DFT results

Formula	Space group	Theory	Result
Li7SbS2	Imm2	r2SCAN+rVV10	unit-cell volume 330.2 Å³; number of formula units Z 2
TeSe3O8	Ama2	SCAN+rVV10	unit-cell volume (Z = 4) 705.9 Å³
TiRuIrAl	P4mm	PET-MAD-S 1.6 (machine-learned potential)	unit-cell volume (4 atoms) 56.29 Å³
Na2MgZnAs2	P-4m2	AM05	unit-cell volume 130.2 Å³; number of formula units Z 1
Mg4Hg2S5Se	P3m1	PBEsol	unit-cell volume (Z = 1) 288.4 Å³; volume per atom 24.04 Å³
Ni6BiSb	Cmmm	PBEsol	unit-cell volume 206.4 Å³; number of atoms in the cell 16
SrZnSi	P63/mmc	r2SCAN+rVV10	unit-cell volume 141.2 Å³; number of atoms in the cell 6
CaNbPd6	P4/mmm	r²SCAN	unit-cell volume (Z = 1) 129.0 Å³